First-principles data

formula; symmetry; functional; IPA birefringence Δn(0) in the static limit; long-wavelength refractive index (IPA)
NbOBrCl; No. 5; r2SCAN+rVV10 with independent particles and HSE06's gap, at long wavelengths; 0.462; 2.33
Sn2NaBr5; No. 11; r2SCAN+rVV10 with independent particles and HSE06's gap, at long wavelengths; 0.101; 2.13
Tc4O11F6; No. 2; r2SCAN+rVV10 with independent particles and HSE06's gap, at long wavelengths; 0.330; 2.27
Ba2ZnN2; I4/mmm; r2SCAN+rVV10 with independent particles and HSE06's gap, at long wavelengths; 0.674; 2.50